Computed values

We ran r2SCAN+rVV10 on BaTbAgS3 (C2/m) (remark: 4f levels left out) and found that its energy above the convex hull is 21 meV per atom and its ρ is 5.65 g/cc.
When Li3Ni2C4O12 (No. 1) is calculated with r2SCAN+U, the energy above the convex hull is 88 meV per atom and the ρ is 2.82 g/cc.
When PtRb2C2 (No. 164) is calculated with r2SCAN meta-GGA, the energy above the convex hull is 0.0 meV per atom, the cohesion energy is 4.64 eV/atom, the ρ is 4.93 g/cc and the spin-orbit-corrected formation energy per atom is -0.138 eV/atom.
When LiTiCO7P (No. 4) is calculated with r2SCAN meta-GGA, the energy above the convex hull is 46 meV per atom, the cohesion energy is 5.77 eV/atom and the ρ is 2.34 g/cc.
We ran r2SCAN meta-GGA on HoHP4O12 (No. 14) (remark: 4f levels left out) and found that its energy above the convex hull is 0.0 meV per atom and its ρ is 3.50 g/cc.
When CaVP2O8 (No. 12) is calculated with r2SCAN+U, the energy above the convex hull is 0.0 meV per atom and the ρ is 3.26 g/cc.
When TaUBaO6 (No. 163) is calculated with r2SCAN+U, the energy above the convex hull is 35 meV per atom and the ρ is 7.08 g/cc.
We ran r2SCAN+rVV10 on C6H13NO4 (No. 13) and found that its energy above the convex hull is 110 meV per atom, its cohesion energy is 4.38 eV/atom and its ρ is 1.26 g/cc.